formula  symmetry  theory  theoretical bandgap [eV]
Ru2SiP  P4/mmm  PBEsol+DMFT  0.00
C10H12N4O5Se  P1  HSE06+D3  4.10